DFT results

Within r2SCAN, the (110) Al3Cu2Rh surface in P4/mmm (10.7-Å-thick slab) is found to have a mean distance to the closest neighbouring atom of 2.527 Å, a film thickness measured between the outermost atomic centers of 8.680 Å and a minimum atomic pair distance r_min of 2.456 Å.
SbSiTe3 in R-3 (temperature: 600, bands: hse06, carriers: electrons, doping: 19) was studied in AMSET without the carriers' screening of phonons (r2SCAN's bands fitted to HSE06's, with spin-orbit coupling), where its POP share of the total electron scattering rate at 600 K (pure crystal) equals 91 %, its intrinsic electron–polar-phonon scattering rate at 600 K equals 60.3 per ps and its n-type Seebeck coefficient S (10¹⁹ cm⁻³, 600 K, AMSET) equals -194 μV K⁻¹.
Within r2SCAN, the (0001) surface of Ir3Si2 in P-3m1 (ending in half a plane of Ir over Si) is found to have a Δz of surface Ir (positive away from the slab center) of -0.26 Å.
Within r2SCAN, FeV8 in I4/mmm is found to have a density of 6.61 g/cm^3.
Neutral H at an interstitial site in Au2CuSc3Zn3 in P31m (relative to the pure elements, supercell of 27 atoms) was studied in PET-MAD-S 1.6 (machine-learned potential) (remark: doubtful: it relaxed to a cell whose proportions differ from the given one's by over 8%), where its defect formation enthalpy ΔH_f equals -0.05 eV.
LaNi5Cu7 in Imm2 was studied in r2SCAN, where its Cu 3d orbital occupancy per atom equals 9.7 and its band center ε_3d − E_F of occupied Cu states equals -3.03 eV.
CaFe4Ge6 in I-42m was studied in r2SCAN, where its N(E_F) equals 0.40 per eV per atom.
Within r2SCAN, CsH2P in Amm2 is found to have a unit-cell parameter a of 4.978 Å, a b lattice parameter of 6.107 Å, a c lattice constant of 5.925 Å, a density of 3.059 g/cm^3, a mean distance to the closest neighbouring atom of 1.909 Å and an average bond length from P to its 2 closest atoms of 1.431 Å.
Within r2SCAN, AsP3Sc8Se4 in R-3m is found to have a closest Sc–P contact distance of 2.61 Å, a closest Sc–As contact distance of 2.66 Å and a closest Sc–Se contact distance of 2.76 Å.
Within r2SCAN, the (20-1) La4RhSn4 surface in C2/m is found to have a work function Φ of 2.47 eV.
Within r2SCAN+rVV10, PtTe2F in C2/m (at 300 K) is found to have a κ_lat of 4.6 W/m-K, a lattice thermal conductivity κ_pure of isotopically pure material of 4.6 W/m-K, a κ_L at 100 nm grain size of 3.4 W/m-K, a phononic thermal diffusivity of 2.6 mm²/s, a C_V of 1.74 MJ/(m³ K) and an anharmonic phonon line width in % of frequency (heat-capacity-weighted average) of 1.9.
Within r2SCAN, Mn4NbRh in F-43m is found to have a Nb-site V_zz of -1.58 ×10²¹ V/m², a niobium electric field gradient (EFG) asymmetry parameter of 0.00, a magnitude of the Nb quadrupole coupling constant of 12.2 MHz, a Nb NQR frequency ν_NQR (highest line) of 2.04 MHz, a Mn-site V_zz of 1.45 ×10²¹ V/m² and a manganese electric field gradient (EFG) asymmetry parameter of 0.50.
Within HSE06 with spin–orbit coupling, free carriers (electrons) in RhSi in P2_1/c is found to have a S (900 K, doping 1e+18 cm⁻³) of -11 μV K⁻¹, a S (900 K, doping 1e+19 cm⁻³) of -12 μV K⁻¹, a S (900 K, doping 1e+20 cm⁻³) of -25 μV K⁻¹ and a S (900 K, doping 1e+21 cm⁻³) of -87 μV K⁻¹.
the (112) COs2SiY surface in Cmcm was studied in r2SCAN+rVV10, where its work function Φ equals 4.39 eV.
Within r2SCAN with HSE06 band edges, As on Si's site in BaSi(PO4)2 in C2/m is found to have a trap level E_t − E_v (3−/2−) of 6.12 eV and a trap depth E_c − E_t (3−/2−) of 1.28 eV.
Within r2SCAN, AlRh4Sc5 in P4/mmm is found to have an ε_2^inter(3 eV) of 9.0 and an ε_2^inter(5 eV) of 12.
FrGa9K2 in I-4m2 was studied in r2SCAN, where its average Bader volume of Fr equals 37.0 Å^3, its average Bader volume of K equals 22.0 Å^3 and its average Bader volume of Ga equals 24.1 Å^3.
Within r2SCAN, K3NdO7Si2 in P6_3/mcm is found to have an in-plane electron effective mass m*_ab of 0.63 m0 and an electron effective mass along the c axis of 0.53 m0.
the rhombohedral PdCoO2 (0001)/anosovite-type Ta3N5 (001) interface was studied in r2SCAN+rVV10 with HSE06 band edges (remark: this method failed a lab check: a barrier's change between two metals on one substrate), where its Schottky barrier Φ_n equals 0.48 eV and its Schottky barrier Φ_p equals 1.75 eV.
CuF6Y in R-3 was studied in r2SCAN, where its square root of the c-axis mean-square displacement (MSD) of Y at 298 K equals 0.087 Å, its rms vibrational amplitude of yttrium in a direction perpendicular to c at 298 K equals 0.098 Å, its square root of the c-axis mean-square displacement (MSD) of Cu at 298 K equals 0.078 Å, its rms vibrational amplitude of copper in a direction perpendicular to c at 298 K equals 0.087 Å, its square root of the c-axis mean-square displacement (MSD) of F at 298 K equals 0.129 Å and its rms vibrational amplitude of fluorine in a direction perpendicular to c at 298 K equals 0.127 Å.
CdI2-type VCl2 in P-3m1 was studied in r2SCAN+U+rVV10, where its V-projected mean phonon frequency equals 206 1/cm and its Cl-projected mean phonon frequency equals 204 1/cm.
Within MS-PBEl, NbS3SeSn in P3m1 (remark: doubtful: it includes the strain energy of another functional's geometry) is found to have a ΔE_f of -0.56 eV/atom.
Within r2SCAN, PrCu2In in Fm-3m is found to have a G-modulus of 30.7 GPa, a modulus of elasticity of 82.1 GPa, a Poisson ratio of 0.34, a density of 8.17 g/cm^3, a bulk modulus (K) of 84.7 GPa and a universal anisotropy index A^U of 0.17.
MgO6V2 in C2/m (uniaxial strain ∥ [100]: -1.2%) was studied in r2SCAN (remark: doubtful: a label or description may not fit the structure that was computed), where its lowest optical phonon frequency at Γ (imaginary shown as negative) equals 112.3 1/cm and its direction-averaged optical dielectric constant equals 3.927.